DFT results

According to r2SCAN, copper(II) tantalate (CuTa$_2$O$_6$) (No. 2) has a one-dimensional rms displacement of Cu atoms at 298 K of 0.090 Å, a one-dimensional rms displacement of Ta atoms at 298 K of 0.061 Å and a one-dimensional rms displacement of O atoms at 298 K of 0.086 Å.

At the r2SCAN level, Ba$_6$Y$_2$Ti$_4$O$_{17}$ (No. 194) (remark: has imaginary modes) shows a maximum imaginary frequency in the phonon spectrum (given as negative) of -70 cm-1 and a highest phonon frequency ω$_{max}$ of 894 cm-1.

According to r2SCAN, Nd4Ni7In8 (Cmmm) has an average Bader charge of Nd of 1.46 e, an average Bader charge of Ni of -0.63 e and an average Bader charge of In of -0.18 e.

According to r2SCAN+rVV10 shifted to the HSE06 gap, C16H10I2O2 (C2/c) has a static refractive index n(0) of 1.89, an ε$_{inf}$ of 3.55, an optical constant n at 589 nm of 1.96, a long-wavelength birefringence of 0.098, a birefringence at a wavelength of 589 nm of 0.120 and an Abbe number V$_d$ of 16.

At the DD-r2SCANH with spin-orbit coupling level, HfZrO4 (I-4m2) shows a calculated bandgap energy of 6.86 eV.

At the r2SCAN level, Rh5Zn4Ga (P4/mmm) shows an average interband ε₂ between 800 and 2500 nm of 15.

According to SevenNet-0 (machine-learned potential), InAl3P2Sb2 (Cm) (-2% biaxial strain in the (001) plane) has a strain energy of 5.249 meV per atom and an average in-plane normal stress (+ tensile, − compressive) of -1.593 GPa.

According to r2SCAN, MnAu$_3$ (No. 123) has a magnetization M of 0.00 Bohr magnetons per atom.

According to r2SCAN, BiRhSe (No. 198) has an ε$_{inf}$ of 27.1, an ionic contribution to the dielectric constant of 7.91, an index of refraction (n) of 5.20, an optical anisotropy Δn of 0.000, a below-gap reflectance of 0.459 and an α$_e$ of 13.6 Å³ per formula unit.

According to r2SCAN shifted to the HSE06 gap, PbTcO$_4$Cl (No. 31) has an E$_{onset}$ (direct absorption, α = 1/μm) of 3.92 eV, a calculated onset–gap separation (E$_{onset}$ − E$_{gap}$) of 0.19 eV, an E$_{onset}$ (direct absorption, α = 10/μm) of 3.96 eV, an optical absorption coefficient for vertical transitions at a wavelength of 589 nm of 0.00 per μm and a η$_{max}$ of an ideal 0.5 μm thick solar cell (direct transitions only) of 0.1 %.

At the PBEsol level, LuBiO3 (Pnma) shows a B$_0$ of 138 GPa.

At the HSE06 + spin-orbit coupling level, electrons in AgAlSiTe4 (I-4) shows a maximum power factor per unit relaxation time (PF/τ) for Seebeck magnitudes ≥ 100 μV/K at 600 K of 7.6 ×10¹⁰ W/(m K² s) and a maximum power factor per unit relaxation time (PF/τ) for Seebeck magnitudes ≥ 100 μV/K at 900 K of 15 ×10¹⁰ W/(m K² s).

At the r2SCAN+rVV10 level, La$_2$AlSb$_4$ (No. 115) shows an unscreened Drude plasma frequency ħω_p of 4.05 eV, a smallest principal value of unscreened ħω_p of 1.26 eV, a lowest plasmon frequency of 14.24 eV, a solar-weighted absorptance of an optically thick sample of 52 %, a fraction of daylight transmitted by a 10-nm-thick film of 30 % and a width of the photon-energy range with hyperbolic dispersion of 0.24 eV.

At the r2SCAN+rVV10 level, Ti$_2$CCl$_2$/GaSe monolayer shows a work of separation without relaxation of 0.223 J m-2, an equilibrium interlayer distance d$_{eq}$ of 3.491 Å, a work function Φ of the contact of 4.629 eV and a sheet-induced vacuum level shift of 0.047 eV.

At the r2SCAN level, Sc$_2$NiSn$_6$ (No. 65) shows an average Bader charge of Sc of 1.44 e, an average Bader charge of Ni of -0.54 e and an average Bader charge of Sn of -0.39 e.

According to SCAN, neutral Sn on the In site in Ni$_3$InSnS$_2$ (No. 166) (pure-element reservoirs, 28-atom supercell) (remark: doubtful: it includes the strain energy of another functional's geometry) has an energy of formation of 0.40 eV.

According to PBEsol, As2SeOBr2 (Pm) has a calculated bandgap energy of 1.26 eV.

According to r2SCAN+rVV10, Ga$_4$GeSb$_2$Se (No. 121) has an E$_{form}$ of -0.25 eV atom⁻¹.

At the r2SCAN with HSE06 band edges level, Se on the Al site in aluminum selenide (Al$_2$Se$_3$) (No. 9) (position 4a, x/a = 0, y/b = 0.07, z/c = 0) (remark: further charges may be stable) shows an unpaired-electron count n$_{unp}$ at a net charge of 0 of 1, an unpaired-electron count n$_{unp}$ at a net charge of -1 of 0.00 and an unpaired-electron count n$_{unp}$ at a net charge of -3 of 0.00.

According to r2SCAN+rVV10, Sr$_3$La$_2$UAs$_6$ (No. 12) has a m$_e$* of 23.00 mₑ.

At the r2SCAN shifted to the HSE06 gap level, RuAsSe (P21) shows a refractive index for 589 nm light polarised parallel to the b-axis of 4.89, a refractive index at 589 nm at 50° to the c axis of 4.73 and a 589 nm refractive index along an indicatrix axis inclined at 27° to a of 4.97.

At the r2SCAN level, SrGa$_4$O$_7$ (No. 31) shows a second-order elastic constant C$_{44}$ of 25.6 GPa, a second-order elastic constant C$_{55}$ of 30.1 GPa and a second-order elastic constant C$_{66}$ of 15.1 GPa.

At the r2SCAN+U level, K4AcPu3O12 (C2/m) shows a convex hull distance ΔE$_{hull}$ of 50 meV per atom and a ρ of 6.63 g cm⁻³.

According to r2SCAN with HSE06 band edges, CaIr$_2$P$_2$ (No. 154) has a p-type Fermi-level pinning energy relative to the valence band maximum of -1.17 eV and an n-type doping limit below the CBM of -0.45 eV.